Ti$_{3}$FeSi$_{4}$ (space group R3, #146)
functional: PBE
remark: another spin order may be lower
total magnetic moment: 0.70 μB/formula unit

Ta2Cr4Zn3C3 (space group C2/c)
functional: r2SCAN
total magnetic moment: 0.00 μB/formula unit

Fe₂BNS₂ (space group Pma2, no. 28)
functional: PBEsol
total magnetic moment: 0.00 μB/formula unit

RbDyTe$_{2}$ (space group R$\bar{3}$m, #166)
functional: r²SCAN+rVV10
remark: 4f moments left out
total magnetic moment: 0.00 μB/formula unit